First-principles data

Crystal	Space group	Functional	Result
CHfN5W5	P3m1	MACE-MPA-0 (machine-learned potential)	unit-cell volume 124.8 Å³; number of atoms in the cell 12
BaCoO2	P3_121	hybrid DFT (HSE06)	unit cell volume (12 atoms) 202.1 Å³
BMg2Pt6	Fm-3m	PET-MAD-S 1.6 (machine-learned potential)	volume of the unit cell 531.2 Å³; number of atoms in the cell 36
Ca2CuSi	Amm2	DFT (r2SCAN)	unit-cell volume 192.6 Å³; number of formula units Z 2; volume per atom 24.08 Å³